Computed values

ZnGe$_{12}$Si$_{16}$P$_{3}$ (P1)
functional: DFT-r2SCAN
average QTAIM charge of Zn: 0.40 e
average QTAIM charge of Ge: -0.14 e
average QTAIM charge of Si: 0.25 e
average QTAIM charge of P: -0.90 e

Hf2Co3Si4 (Cmce)
functional: DFT-r2SCAN
average QTAIM charge of Hf: 1.61 e
average QTAIM charge of Co: -0.78 e
average QTAIM charge of Si: -0.22 e

SrHCl (strontium hydride chloride) (P4/nmm)
functional: DFT-r2SCAN
average QTAIM charge of Sr: 1.57 e
average QTAIM charge of H: -0.73 e
average QTAIM charge of Cl: -0.84 e

Y$_{4}$SbTe$_{7}$ (P$\bar{4}$m2)
functional: r²SCAN+rVV10
average QTAIM charge of Y: 1.82 e
average QTAIM charge of Sb: -0.52 e
average QTAIM charge of Te: -0.97 e

SrCa$_{3}$Sn$_{12}$ (P4/mmm)
functional: DFT-r2SCAN
average QTAIM charge of Sr: 1.28 e
average QTAIM charge of Ca: 1.33 e
average QTAIM charge of Sn: -0.44 e

CaMnFeAs$_{2}$ (I$\bar{4}$m2)
functional: DFT-r2SCAN
average QTAIM charge of Ca: 1.48 e
average QTAIM charge of Mn: 0.70 e
average QTAIM charge of Fe: 0.46 e
average QTAIM charge of As: -1.32 e

MnSn$_{2}$F$_{11}$ (C2)
functional: r²SCAN+U
average QTAIM charge of Mn: 2.12 e
average QTAIM charge of Sn: 2.88 e
average QTAIM charge of F: -0.72 e

Cr$_{4}$Rh$_{4}$Ir$_{5}$ (I4/m)
functional: DFT-r2SCAN
average QTAIM charge of Cr: 1.00 e
average QTAIM charge of Rh: -0.31 e
average QTAIM charge of Ir: -0.55 e

TiCu$_{3}$Zn$_{4}$ (P4/mmm)
functional: DFT-r2SCAN
average QTAIM charge of Ti: 1.25 e
average QTAIM charge of Cu: -0.28 e
average QTAIM charge of Zn: -0.11 e

Sc$_{3}$Bi$_{2}$Se (Fddd)
functional: DFT-r2SCAN
average QTAIM charge of Sc: 1.56 e
average QTAIM charge of Bi: -1.57 e
average QTAIM charge of Se: -1.54 e

YPt6Sb (P4/mmm)
functional: DFT-r2SCAN
average QTAIM charge of Y: 1.81 e
average QTAIM charge of Pt: -0.48 e
average QTAIM charge of Sb: 1.06 e

Ta$_{3}$V$_{2}$W (Cmmm)
functional: DFT-r2SCAN
average QTAIM charge of Ta: 0.13 e
average QTAIM charge of V: 0.33 e
average QTAIM charge of W: -1.05 e